Calculated properties

We ran r²SCAN on a neutral Sn vacancy in Mg2SnSiP4 (I-4) (Sn-rich) (remark: ends as P on Sn's site beside a vacancy of P) and found that its change of net moment is 0.0 μB.

When the neutral Si vacancy in cubic perovskite SrSiO3 (Si-rich) is calculated with r²SCAN, the defect formation energy is 11.4 eV.

We ran r2SCAN+rVV10 on the (1 1 0) surface of intermetallic Ca2Bi (No. 139) (half a plane of Ca termination above CaBi) and found that its outer atoms move out from slab middle (Ca) is -0.14 Å.

We ran r2SCAN with HSE06 band edges on cobalt monosilicide deposited on gallium antimonide (001) (remark: this method failed a lab check: a barrier's change between two contacts on one III–V crystal; this method failed a lab check: a barrier's change between two nitrides or other such compounds on Si or Ge) and found that its electron barrier is 0.32 eV and its hole barrier is 0.22 eV.

When the germanium diiodide/bismuth tellurobromide vdW heterojunction is calculated with r2SCAN+rVV10, the binding energy is 9.49 meV/Å² and the spacing is 3.562 Å.

We ran LDA+U on the calcium iron sulfide CaFe2S4 (No. 87) and found that its calculated band gap is 1.6 eV.

We ran HSE06 on the Cu vacancy in Cu2ZnSiS4 (No. 7) (on the 2a site, fractional coordinates 0, 0.15, 0) and found that its transition level above valence band (0/-1) is 0.17 eV and its transition level below conduction band (0/-1) is 2.88 eV.

When intermetallic Ni15PtZn4 (No. 123) is calculated with r²SCAN, the states at the Fermi level is 0.78 per eV per atom.

When Ag3SnTe4 (Pmn21) is calculated with r2SCAN+rVV10, the states at the Fermi level per eV per atom of its element (Ag 4d) is 0.21, the states at the Fermi level per eV per atom of its element (Sn 5s) is 0.006, the states at the Fermi level per eV per atom of its element (Sn 5p) is 0.058, the states at the Fermi level per eV per atom of its element (Te 5s) is 0.005 and the states at the Fermi level per eV per atom of its element (Te 5p) is 0.72.

When Cs2PbBrI3 (Immm) is calculated with PET-MAD-S 1.6 (machine-learned potential), the energy of formation is -1.6 eV per atom.

We ran r²SCAN on the barium silver bismuth sulfide Ba2Ag5BiS6 (No. 12) (remark: has imaginary modes; without LO-TO splitting) and found that its top optical phonon is 321 cm⁻¹.

When the (11-21) surface of titanium tungsten phosphide TiW3P4 (No. 187) is calculated with r²SCAN, the surface energy is 2.3 J/m².

When the calcium mercury germanide CaHgGe (No. 62) is calculated with PBEsol, the energy of formation is -0.5 eV per atom.

We ran r²SCAN on the lanthanum cadmium tin germanide LaCd2SnGe (No. 107) and found that its resistivity at 300 K is 38 μΩ cm.

We ran r2SCAN+rVV10 on AgSn2GeTe4 (No. 10) and found that its states at Fermi level with spin-orbit coupling is 0.26 per eV per atom.

We ran r2SCAN+rVV10 on C10H11NO2 (P21) and found that its mean Bader charge (C) is 0.30 e, its mean Bader charge (H) is 0.06 e, its mean Bader charge (O) is -1.17 e and its mean Bader charge (N) is -1.32 e.